Simulation summary

| Crystal | Space group | Functional | Unscreened Drude plasma energy [eV] | Smallest eigenvalue of the unscreened plasma frequency tensor [eV] | Lowest plasmon energy [eV] | Localised surface plasmon Q factor (−ε1/ε2) for 633 nm light | Total solar absorptance of an opaque surface [%] | Luminous transmittance of a 10 nm thick film [%] |
|---|---|---|---|---|---|---|---|---|
| BaPdPtAl2 | #129 | r²SCAN | 4.57 | 3.01 | 12.01 | 0.72 | 34 | 36 |